Simulation summary

At the HSE06 level, BaIrO2 (Cmcm, orthorhombic) shows a volume of the unit cell of 274.6 Å³ and a number of formula units Z of 4.

At the r2SCAN+rVV10 level, Ag2HgSe3SnTe (Cm, monoclinic) shows a volume of the unit cell (16 atoms) of 461.4 Å³.

At the r2SCAN+U level, K2Ti5O11 (C2/m) shows a volume of the unit cell (Z = 4) of 991.4 Å³.

At the r²SCAN level, Cd5S4Te (I-4m2, tetragonal) shows a volume of the unit cell of 542.0 Å³, a number of formula units Z of 2 and a volume per atom of 27.10 Å³.